Simulation summary

r²SCAN gives Hg2SrF8 (space group I-4, tetragonal) an atomic volume of 14.8 A^3/atom.

r²SCAN+rVV10 predicts that NaNO (space group P2_1/c, monoclinic) has a rigidity modulus of 24 GPa and a Young's modulus of 61 GPa.

r²SCAN predicts that Ag5LuBa2S6 (space group C2/m, monoclinic) has a NN Ag–S separation of 2.39 Å, a NN Lu–S separation of 2.73 Å and a NN Ba–S separation of 3.15 Å.

r²SCAN with HSE06 band edges gives Ba vacancy in Ba2MgB6O12 (space group R-3) (in the growth that favours it most) a defect formation energy at mid-gap of 1.38 eV.